Q: What does strained cells' levels (r2SCAN, without spin-orbit coupling) give for Bi2SeS2 (R-3m, No. 166) (temperature: 900, bands: hse06, carriers: holes, doping: 19)?
A: The hole deformation potential Ξh is 3.6 eV.

Q: What does strained cells' levels (r2SCAN, without spin-orbit coupling) give for Lu2TeS2 (Immm, No. 71)?
A: The hole deformation potential Ξh is 3.3 eV.

Task: estimate the strained cells' levels (r2SCAN, without spin-orbit coupling) result for HfSe2 (P-3m1) (temperature: 600, bands: hse06, carriers: holes, doping: 19).
Answer: hole deformation potential Ξh 3.1 eV

Q: What does strained cells' levels (r2SCAN, without spin-orbit coupling) give for chalcopyrite silver selenogallate?
A: The hole deformation potential Ξh is 2.6 eV.